Crystal & Symmetry & System & Method & Remark & Result \\
\hline
CuNbS3 & Pnma & P on S's site, site 4c at 0.28 0.25 0.4, in the growth that favours it most & r2SCAN with HSE06 band edges & - & formation energy with Fermi level at valence band top (charge 0) 2.56 eV; formation energy with Fermi level at valence band top (charge -1) 2.60 eV \\
P(010)/Bi$_2$TeO$_5$(100) heterointerface & - & - & r2SCAN+rVV10 with HSE06 band edges & - & valence offset (film less substrate) 1.41 eV; conduction offset (film less substrate) -1.28 eV \\
Sc$_2$Sr$_3$O$_6$ & I4/mmm, #139 & - & HSE06 & - & calculated least direct gap 4.05 eV; calculated band gap with spin-orbit coupling 4.05 eV \\
a-O-La (40 at.% La, balance O) & - & Zn$_{\mathrm{La}}$ center & HSE06 & this method failed its lab check; a learned potential made the glass & standard deviation over sites of the transition level above valence band (0/-1) 0.24 eV \\
BaCaNiF7 & P21/c & - & r2SCAN+U & - & hole mass (along a) 8.9 m_e \\
YbCsI$_3$ (001) surface & Pnma, #62 & 12.5 Å film & HSEsol & 4f levels left out & surface ionization energy 6.92 eV \\
Li2NiO3 & C2/m & holes & r2SCAN+U + SOC & - & Seebeck coefficient at 300 K (doping 1e+18 per cm³) 671 μV/K; Seebeck coefficient at 300 K (doping 1e+19 per cm³) 473 μV/K; Seebeck coefficient at 300 K (doping 1e+20 per cm³) 278 μV/K; Seebeck coefficient at 300 K (doping 1e+21 per cm³) 109 μV/K \\
WTa$_3$RuIn$_3$Bi$_8$O$_{28}$ (010) surface & P1, #1 & - & r²SCAN & may be polar & surface energy 0.86 J/m² \\
Al3In3SbAs5 & Cm & - & BEEF-vdW & - & volume 28.5 Å³ per atom \\
Y$_3$Gd$_5$O$_{12}$ (001) surface & I2$_1$2$_1$2$_1$, #24 & - & r²SCAN & - & surface energy 2.14 J/m² \\
Fm-3m DyH2(110) on I4/mmm Ba2ZrS4(001) & - & - & r2SCAN+rVV10 with HSE06 band edges & this method failed a lab check: a barrier's change between two metals on one substrate; 4f levels left out & electron barrier -1.23 eV; hole barrier 2.59 eV \\
Ni$_2$ZnBr$_6$ & P-31m, #162 & - & HSE06 & - & calculated band gap 3.48 eV \\